Crystal & Symmetry & Functional & Result \\
\hline
La4RuGa3 & Pmm2 & DFT-r2SCAN & ⟨V_Bader⟩(La) 25.8 Å3; ⟨V_Bader⟩(Ru) 26.5 Å3; ⟨V_Bader⟩(Ga) 27.6 Å3 \\
Rh4IrAl5 & P4/mmm & DFT-r2SCAN & ⟨V_Bader⟩(Rh) 21.3 Å3; ⟨V_Bader⟩(Ir) 23.2 Å3; ⟨V_Bader⟩(Al) 4.8 Å3 \\
Y3Co2Zn4 & C2/m & DFT-r2SCAN & ⟨V_Bader⟩(Y) 16.1 Å3; ⟨V_Bader⟩(Co) 20.9 Å3; ⟨V_Bader⟩(Zn) 20.8 Å3 \\
LiAg2InCl6 & R3 & DFT-r2SCAN & ⟨V_Bader⟩(Li) 3.9 Å3; ⟨V_Bader⟩(Ag) 20.9 Å3; ⟨V_Bader⟩(In) 13.6 Å3; ⟨V_Bader⟩(Cl) 28.0 Å3 \\